Calculated properties

Task: estimate the r2SCAN result for a Zn₂PdCa₂(1 0 1) slab (space group No. 71) (terminated by half a plane of Zn over Ca).
Answer: electron work function 3.33 eV

Task: estimate the vdW-DF3-opt2 result for kagome Bi₅Ti₃Cs.
Answer: K0 30 GPa

Task: estimate the AM05 result for HfWO5 (space group C2/m) (-0.5% uniaxial strain along [001]).
Answer: V/N 14.1 Å³/atom

Q: What does DD-RSH-CAM give for S vacancy in CuGa2AsS2 (space group I-4m2)?
A: The (−/0) CTL above the VBM is 0.83 eV and the (−/0) CTL below the CBM is 0.66 eV.

Q: What does r2SCAN+rVV10 give for CdP₂(010) (Pna2₁) on a TaON(100) (P2₁/c) substrate, lattice match 2?
A: The W_sep is 0.495 J/m2, the shortest nearest-neighbour distance across the interface is 2.35 Å and the dipole-induced potential shift at the interface is -0.783 eV.

Task: estimate the MACE-MPA-0 (machine-learned potential) result for Al₈AuAgNi₂Sr₄ (space group No. 8).
Answer: V/N 22.2 Å³/atom

Q: What does r2SCAN give for a shandite Pb₂Ni₃S₂(011̄2) slab (terminated by half a plane of NiPb₂ over S)?
A: The change in distance of the outermost Ni atoms from the slab midplane on relaxation is -0.35 Å and the change in distance of the outermost Pb atoms from the slab midplane on relaxation is -0.21 Å.

Task: estimate the r2SCAN with HSE06 band edges result for titanium-site niobium (Nb_Ti) in TiZrCa₂Si₂O₁₀ (space group No. 2) (remark: further charges may be stable).
Answer: unpaired electron number in the q = +1 state 0.00 and unpaired electron number in the q = 0 state 1

Q: What does r2SCAN give for Cu₁₂Ni₅Sr₂ (space group No. 166)?
A: The Fermi-level DOS projected onto Sr 4d orbitals (per eV per Sr atom) is 0.32, the Fermi-level DOS projected onto Ni 3d orbitals (per eV per Ni atom) is 0.76 and the Fermi-level DOS projected onto Cu 3d orbitals (per eV per Cu atom) is 0.10.

Q: What does r2SCAN give for NiHf₃Sb₇ (space group No. 62)?
A: The Fermi-level DOS projected onto Hf 5d orbitals (per eV per Hf atom) is 0.40, the Fermi-level DOS projected onto Ni 3d orbitals (per eV per Ni atom) is 0.20, the Fermi-level DOS projected onto Sb 5s orbitals (per eV per Sb atom) is 0.018 and the Fermi-level DOS projected onto Sb 5p orbitals (per eV per Sb atom) is 0.18.

Task: estimate the r2SCAN result for ReTc2N (space group P-6m2).
Answer: avg. Im ε_inter for λ from 800 to 2500 nm 21

Task: estimate the r2SCAN+rVV10 result for Cd(0001) on Sr-ended SrZrO3(101) (orthorhombic perovskite structure).
Answer: interfacial distance 2.83 Å